1. ThSiSe [I4/mmm]: HSE06+SOC undoped electrical conductivity over relaxation time at 600 K 190 ×10¹⁸ per Ω m s, undoped electrical conductivity over relaxation time at 900 K 220 ×10¹⁸ per Ω m s
2. MnSb4SeS6 [C2/m]: r2SCAN+rVV10 bulk modulus B 32 GPa
3. Y4Al4O11 [P1]: r2SCAN κ_L along the highest-κ direction at room temperature (r2SCAN, BTE) 10.40 W/(m K)
4. K3CeAc2S6 [C2/m]: r2SCAN+rVV10 hull distance 4 meV per atom, cohesive energy E_c 4.94 eV/atom, volumetric mass density 4.20 g/cm3, formation energy with SOC -2.170 eV/atom
5. Ca2BiSnO6 [R3]: r2SCAN stiffness matrix element C11 236 GPa, stiffness matrix element C12 115 GPa, stiffness matrix element C13 90.4 GPa, stiffness matrix element C33 161 GPa, stiffness matrix element C44 64.9 GPa, stiffness matrix element C14 -1.6 GPa
6. SnW4S3Se7 [P3m1]: rVV10 atomic volume 21.6 Å³/atom
7. La15Ge9O [P63mc]: r2SCAN minimum La–O interatomic distance 2.61 angstrom, minimum La–Ge interatomic distance 3.12 angstrom
8. HfTi2Si [Cmcm]: r2SCAN main component V_zz of the EFG tensor at Hf -15.7 ×10²¹ V/m², EFG asymmetry parameter η at the Hf site 0.66, Hf NQCC (absolute value) 1278 MHz, highest nuclear quadrupole resonance frequency of hafnium 261 MHz, main component V_zz of the EFG tensor at Ti 1.44 ×10²¹ V/m², EFG asymmetry parameter η at the Ti site 0.35